Computed values

formula  method  remark  result
Fm-3m SrTe(100) on I-43d Bi4Ge3O12(100)  r2SCAN+rVV10 with HSE06 band edges  -  hole barrier from SrTe into Bi4Ge3O12 2.62 eV; electron barrier from Bi4Ge3O12 into SrTe 0.233 eV
Mg3P2(100)/OsAs2(101) heterointerface  r2SCAN+rVV10 with HSE06 band edges  -  hole barrier from Mg3P2 into OsAs2 -0.84 eV; electron barrier from OsAs2 into Mg3P2 0.14 eV
F-43m BN(100) on P4/nmm SrHCl(001)  r2SCAN+rVV10 with HSE06 band edges  -  hole barrier from BN into SrHCl 0.721 eV; electron barrier from SrHCl into BN 1.47 eV
F-43m BeSe(110) on I-42d CuAlS2(110)  r2SCAN+rVV10  -  hole barrier from BeSe into CuAlS2 -0.59 eV
Fm-3m CeO2(111) on P-3m1 CaMg2As2(0001)  r2SCAN+rVV10 with HSE06 band edges  -  hole barrier from CeO2 into CaMg2As2 -2.86 eV; electron barrier from CaMg2As2 into CeO2 -1.22 eV
F-43m CdS(110) on P-4m2 AlGaAs2(112) [zincblende (110)], fit 2  HSE06  not checked against measurements  hole barrier from CdS into AlGaAs2 -1.25 eV; electron barrier from AlGaAs2 into CdS -0.90 eV
Si2N2O(010)/Tm2O2S(0001) heterointerface, coincidence cell 3  r2SCAN+rVV10 with HSE06 band edges  4f levels left out  hole barrier from Si2N2O into Tm2O2S -0.0210 eV; electron barrier from Tm2O2S into Si2N2O 2.50 eV
LaInO3(100)/Ge(110) heterointerface  r2SCAN+rVV10 with HSE06 band edges  -  hole barrier from LaInO3 into Ge -2.76 eV; electron barrier from Ge into LaInO3 0.92 eV
P-3m1 AgScSe2(10-10) on R-3m Bi2Te3(0001)  r2SCAN+rVV10 with HSE06 band edges  -  hole barrier from AgScSe2 into Bi2Te3 0.0958 eV; electron barrier from Bi2Te3 into AgScSe2 1.18 eV
C2/c SrAl4O7(110) on P63/mmc MoSe2(0001)  r2SCAN+rVV10 with HSE06 band edges  -  hole barrier from SrAl4O7 into MoSe2 -1.35 eV; electron barrier from MoSe2 into SrAl4O7 2.84 eV
CaZrO3(001)/AlGaAs2(100) [zincblende (110)] heterointerface  r2SCAN+rVV10 with HSE06 band edges  -  hole barrier from CaZrO3 into AlGaAs2 -3.41 eV; electron barrier from AlGaAs2 into CaZrO3 0.473 eV
AgGaS2(110)/MgSiAs2(110) heterointerface  r2SCAN+rVV10 with HSE06 band edges  not checked against measurements  hole barrier from AgGaS2 into MgSiAs2 -0.73 eV; electron barrier from MgSiAs2 into AgGaS2 -0.21 eV